Crystal & Space group & Case & Theory & Result \\
\hline
AlMg3Rh4 & No. 123 & - & DFT (r2SCAN) & ρ × λ (worst axis) 15.2 ×10⁻¹⁶ Ω m² \\
CuGeAsS & R3m & at 600 K & DFT (r2SCAN) & lattice contribution to the thermal conductivity 6.3 W/m·K; isotope-pure lattice thermal conductivity (LTC) 6.3 W/m·K; lattice thermal conductivity including grain-boundary scattering (100 nm grains) 3.6 W/m·K; phononic thermal diffusivity 3.1 mm²/s; volumetric specific heat at constant volume 2.02 MJ/(m³ K); heat-capacity-weighted relative anharmonic linewidth (% of phonon frequency) 3.5 \\
Sc5Mg4Pt4 & I4/m & - & DFT (r2SCAN) & real part ε1 of the complex permittivity for 633 nm light -5.1; imaginary part of the relative permittivity at 633 nm 17 \\
Ti2AlN(0001) [P63/mmc]/LuIr2(111) [Fd-3m] junction & - & - & r2SCAN+rVV10 & ideal work of separation 5.75 J m⁻²; minimum interfacial distance 2.61 angstrom; Φ(Ti2AlN) − Φ(LuIr2) -0.599 eV \\
La2Pt2O5 & P42/m & - & DFT (r2SCAN) & position of the strongest infrared absorption band 429 cm^-1; intensity of the strongest IR band 1372 km/mol; total integrated IR intensity 5911 km/mol; wavenumber of the highest-lying longitudinal polar phonon 611 cm^-1 \\
Na3Sc3Te8Ti & No. 166 & - & r2SCAN+rVV10 & occupation n_3d per Sc atom 1.7; occupation n_3d per Ti atom 2.6; barycentre of the filled part of the Ti 3d band referenced to the valence band edge Ev -2.52 eV; occupation n_5s per Te atom 1.8; barycentre of the filled part of the Te 5s band referenced to the valence band edge Ev -10.92 eV; occupation n_5p per Te atom 4.8 \\
Ge2IrRuY & No. 119 & - & DFT (r2SCAN) & average interband ε₂ between 800 and 2500 nm 17 \\
ullmannite-type PdSbS & P213 & (110) surface, ending in S over Pd2SbS & DFT (r2SCAN) & surface energy γ 0.74 J m⁻² \\